compound & space group & method & conventional cell volume [Å³] & number of atoms in the cell \\
\hline
Ta₃Ge₅Si & C2, monoclinic & PBEsol & 280.8 & 18 \\